formula, symmetry, functional, remark, result
monoclinic Co₃Se₄, -, LDA, -, volume of the unit cell (Z = 2) 208.0 Å³; volume per atom 14.86 Å³
HgH₂SCl₂, Cmc2₁, r2SCAN+rVV10, -, volume of the unit cell (24 atoms) 451.4 Å³; volume per atom 18.81 Å³
La3PbC, Pm-3m, r2SCAN, -, volume of the unit cell 143.8 Å³; number of atoms in the cell 5
TiLiO₂, Fd3̄m, r2SCAN, -, volume of the unit cell 576.6 Å³; number of formula units Z 16; volume per atom 9.010 Å³
Ag₂H₂OTe, Pm, PBEsol, -, volume of the unit cell (Z = 1) 100.6 Å³
BP, P6̄m2, LDA, -, volume of the unit cell (4 atoms) 61.92 Å³
LiRuF6, R-3, PBE, -, volume of the unit cell (hexagonal axes) 331.8 Å³; number of formula units Z 3; volume per atom 13.82 Å³
Na, P6₃/mmc, PBE, -, volume of the unit cell (2 atoms) 74.26 Å³; volume per atom 37.13 Å³
SnPbLa₂O₆, R3̄, PBE, -, "volume of the unit cell (hexagonal axes, 30 atoms) 496.4 Å³"
ZrWTe8, P422, PBEsol, -, volume of the unit cell 288.7 Å³; number of formula units Z 1; volume per atom 28.87 Å³
MgNa₂F₄, Pbam, r2SCAN, -, volume of the unit cell (14 atoms) 163.7 Å³; volume per atom 11.69 Å³
CaLaRhAu, Amm2, r2SCAN, -, volume of the unit cell 195.6 Å³; number of formula units Z 2
In₅P₄As, Imm2, PBE, -, volume of the unit cell 537.5 Å³; number of formula units Z 2; volume per atom 26.88 Å³
SiO₂, C222₁, LDA, -, volume of the unit cell (Z = 8) 354.1 Å³
SrZnC₂O₆, I4̄2d, r2SCAN, -, volume of the unit cell (40 atoms) 541.2 Å³
Mo₄S₅Se₃, P3m1, PBE+D3(BJ), -, volume of the unit cell 217.9 Å³; number of formula units Z 1
NbInCS, R3m, PET-OMat-S (machine-learned potential), -, "volume of the unit cell (hexagonal axes, Z = 3) 214.0 Å³"
Zn₄CsP₂As, P4/mmm, MACE-MPA-0+D3(BJ) (machine-learned potential), -, volume of the unit cell 172.7 Å³; number of atoms in the cell 8
tetragonal NaBH₄, P4₂/nmc, AM05, -, volume of the unit cell 111.1 Å³; number of formula units Z 2
tetragonal TlS, I4/mcm, r2SCAN+rVV10, -, volume of the unit cell (Z = 8) 412.8 Å³
SnTaSSe₃, P3m1, optB88-vdW, -, volume of the unit cell 143.0 Å³; number of formula units Z 1
Al₁₃Mn₄Si₄, F4̄3m, PBE, -, volume of the unit cell (84 atoms) 1258 Å³
NbTa₂P, Cmcm, PBEsol, -, volume of the unit cell 257.7 Å³; number of atoms in the cell 16
CoMo, Pm3̄m, PBEsol, not the ground state, volume of the unit cell 25.96 Å³; number of atoms in the cell 2; volume per atom 12.98 Å³
SnGe, C2/m, PET-OMat-S (machine-learned potential), -, volume of the unit cell 190.8 Å³; number of atoms in the cell 8
Y3Mn2Ni7, R-3m, r2SCAN, -, volume of the unit cell (hexagonal axes) 536.8 Å³; number of atoms in the cell 36; volume per atom 14.91 Å³
Mg6ZnGa, P4/mmm, PBEsol, -, volume of the unit cell (8 atoms) 158.7 Å³
Ba₂H₃NSe₆, P6̄2m, r2SCAN, -, volume of the unit cell 296.0 Å³; number of atoms in the cell 12
C₄H₅N₂O₃P, P2₁/c, r2SCAN+D3(BJ), -, volume of the unit cell 620.8 Å³; number of atoms in the cell 60
Nb₂TeI₃, C2/m, r2SCAN+rVV10, -, volume of the unit cell (Z = 4) 726.5 Å³
GaAlCl₆, C2, PBEsol+D3, -, volume of the unit cell 346.1 Å³; number of formula units Z 2; volume per atom 21.63 Å³
NbAlCa₂O₆, I4/m, SevenNet-l3i5 (machine-learned potential), -, volume of the unit cell 229.9 Å³; number of formula units Z 2; volume per atom 11.50 Å³